Calculated properties

When La2SeS2 (Pnma, #62) is calculated with a learned potential, harmonic, at constant volume, on a structure that the potential relaxed and DFT didn't, the lattice specific heat Cv at 298 K (harmonic phonons, ML potential) is 118.0 J/(mol K).
We ran PET-MAD, harmonic, on a structure that the potential relaxed and DFT didn't on chalcopyrite CdSnP2 (I-42d) and found that its upper-to-lower edge frequency ratio of the lowest phonon band gap (machine-learning potential, 1 if no gap) is 1.53, its MLIP zero-point energy E_ZPE is 35.9 meV/atom and its vibrational contribution to the entropy at T = 298 K (ML potential) is 134.0 J/(mol K). When it is measured, the standard entropy is 150.7 J/(mol K).
We ran r2SCAN+rVV10, harmonic, at constant volume on thorium monoselenide (ThSe) (P4/nmm, #129) (at: M) and found that its harmonic vibrational heat capacity at 298 K calculated with r2SCAN is 48.0 J/(mol K).
We ran LDA on AlB2-type magnesium diboride (MgB2) (P6/mmm, #191) and found that its αV/3 (300 K) is 7.999 ppm/K, its heat-capacity-weighted average of the mode Grüneisen parameters at 300 K is 1.303, its heat capacity at constant pressure (300 K) is 48.51 J/(mol K) and its standard entropy at 298.15 K is 33.30 J/(mol K). Experiment gives MgB2 (P6/mmm) a linear thermal expansion coefficient of 8.3 10⁻⁶/K (298 K, approximate value), a heat capacity of 11.59 cal/(mol K) (293 K) and a standard entropy of 8.6 cal/(mol K) (298 K).